Computed values

Within optB88-vdW, La2S3 (space group C2/c) is found to have a volume of the conventional unit cell (Z = 4) of 626.2 Å³.